Computed values

With r2SCAN, we obtain for InNbTeO5(TeO3) in Pca21 a me*[001] of 0.55 m_0 and a conduction-band effective mass along a of 0.96 m_0. With r²SCAN+rVV10, we obtain for Rb2Cu2CdCl6 in C2/m an electron effective mass along the b axis of 0.32 m_0, an electron effective mass me* at 2° from the (001) normal of 0.42 m_0 and a conduction-band effective mass at 2° from the a axis of 0.56 m_0. Calculations on C6H6LaNO8S in P-1 with r²SCAN+rVV10 yield a me* at 6° from c of 3.5 m_0 and a conduction-band effective mass at 23° from the a axis of 23 m_0. Calculations on Tl2OsI2Br4 in C2/m with r²SCAN+rVV10 yield a me* at 9° from c of 1.1 m_0, an electron effective mass along the b axis of 2.2 m_0 and an electron effective mass m* along a direction tilted 9° from the reciprocal axis a* of 2.6 m_0. Calculations on Na2Tm2B2TeO10 in P2_1/c with r2SCAN yield an electron effective mass me* at 4° from the (001) normal of 0.59 m_0, an electron effective mass along the b axis of 0.67 m_0 and a conduction-band effective mass at 4° from the a axis of 0.93 m_0. Calculations on RbNdF4 in Pnma with r2SCAN yield an electron effective mass along the b axis of 0.53 m_0, a conduction-band effective mass along a of 0.64 m_0 and a me*[001] of 0.88 m_0. Calculations on Nd3N2SeBr in Pnma with r²SCAN+rVV10 yield an electron effective mass along the b axis of 0.42 m_0, a me*[001] of 6.0 m_0 and a conduction-band effective mass along a of 6.9 m_0. With r²SCAN+U, we obtain for BaCrO3 in C2221 a conduction-band effective mass along a of 14 m_0. Calculations on RbSrSb in Pnma with r²SCAN+rVV10 yield a conduction-band effective mass along a of 0.21 m_0, an electron effective mass along the b axis of 0.24 m_0 and a me*[001] of 0.25 m_0. Calculations on Na6Be8O11 in P-1 with r2SCAN yield a conduction-band effective mass at 29° from [10−1] of 0.48 m_0, a conduction-band effective mass at 4° from [101] of 0.64 m_0 and an effective mass of electrons (16° from the normal to the a–c plane) of 0.70 m_0. With r²SCAN+rVV10, we obtain for Fr3Pu2Cl8 in P-1 a conduction-band effective mass along a of 4.6 m_0. With r²SCAN+U, we obtain for BaNiF5 in P2_12_12_1 a me*[001] of 16 m_0 and an electron effective mass along the b axis of 32 m_0.